In2GaP3 (indium gallium phosphide) (No. 119), P = 8 GPa / SCAN / calculated smallest valence-to-conduction band gap at the same k-point: 1.616 eV
HfI4 (C2/c), Te on I's site / r2SCAN+rVV10, against HSE06's band edges / deepest defect level measured from the nearest band edge: 1.25 eV / donor ionization energy: 2.16 eV / acceptor transition level of the dopant relative to the valence-band maximum: 1.25 eV
Y2GeO5 (10-1) (C2/c)/MgO (100) (Fm-3m) junction / r2SCAN+rVV10 / work of separation (WoS): 0.93 J/m^2 / shortest nearest-neighbor distance across the interface: 2.07 Å / interface dipole: 0.56 eV
ilmenite-type sodium bismuthate(V), (0001) face, atoms: as cut / HSE06, as a correction to r2SCAN+rVV10 / surface HSE06 ionization potential: 5.90 eV / surface HSE06 electron affinity: 3.21 eV
GaAlAsP (No. 160) / DFT-r2SCAN / energy above hull (E_hull): 32 meV/atom / energy of cohesion: 3.74 eV/atom / D_calc: 3.90 g/cc
Cu2CdGeTe2Se2 (No. 5), Se_Te center, at the allowed chemical potentials that minimize its formation energy / r2SCAN+rVV10 with HSE06 band edges / formation energy (charge 0, Fermi level at VBM): 0.01 eV
KNbSe2 (potassium niobium selenide) (No. 194) / DFT-PBEsol / lowest optical phonon frequency at Γ (imaginary shown as negative): 39.95 1/cm / mean phonon thermal conductivity κ_ph at a temperature of 300 K: 7.246 W/(m·K) / lattice thermal conductivity perpendicular to the c axis at room temperature: 8.756 W/(m·K) / c-axis κ_lat at room temperature: 4.226 W/(m·K) / orientation-averaged phonon thermal conductivity at room temperature for isotopically pure material: 7.466 W/(m·K)
Mg2Pd7Sb2 (magnesium palladium antimonide) (No. 44) / DFT-r2SCAN / electric field gradient V_zz at Sb: 4.57 ×10²¹ V/m² / asymmetry parameter η of the Sb EFG tensor: 0.72 / magnitude of C_Q(Sb): 60.0 MHz / highest Sb NQR frequency: 16.6 MHz
RhIn3 (P42/mnm) / DFT-r2SCAN / Δa/a (%) per 1% ΔV/V: 0.27 / % change in c per 1% change in cell volume: 0.46
MgCdS2 (magnesium cadmium sulfide) (No. 115), (113) face / r2SCAN+rVV10 / γ_surf: 0.84 J/m^2
GeAsSe (No. 52), V_Ge center, 4c (0.25, 0, 0.23) / DFT-HSE06 (remark: further charges may be stable) / (+/0) level relative to the valence band maximum: 0.73 eV / (+/0) level's depth below the conduction band minimum: 1.57 eV / (0/-) level relative to the valence band maximum: 1.00 eV / (0/-) level's depth below the conduction band minimum: 1.30 eV / (-/2-) level relative to the valence band maximum: 1.81 eV / (-/2-) level's depth below the conduction band minimum: 0.50 eV
cubic iron(II) disulfide / DFT-HSE06 / calculated band-gap energy: 2.23 eV
CsCrSO6 (No. 149), collinear up-up-down state / DFT (LDA) / max. atomic spin moment m_s: 0.857 Bohr magnetons / energy relative to the ferromagnetically initialized state: -8.042 meV per Cr atom
FeRhPt2 (P4/mmm) / DFT-r2SCAN / reflectivity at 450 nm: 70 % / reflectivity at 550 nm: 70 % / reflectivity at 633 nm: 68 % / reflectivity at 650 nm: 68 %
SrCa3Ni4C4 (I-42m) / DFT-PBEsol / V/N: 15.9 Å^3/atom
silver(I) carbonate (No. 11), +2.25% shear deformation between [001] and [010] / PET-OMat-S+D3(BJ) (machine-learned potential) (remark: without LO-TO splitting) / maximum zone-center phonon frequency (no LO-TO splitting): 1483 1/cm